Formula; Symmetry; Method; Formation energy [eV/atom]
Ag2La3Ni; P4/mmm, no. 123; MACE-MPA-0 (machine-learned potential); -0.26
Br7Pb3Rb; C2/m, no. 12; r2SCAN+rVV10; -1.20